Simulation summary

## C40 vanadium disilicide
DFT-LDA results
spin-fluctuation repulsion parameter μₛ: 0.43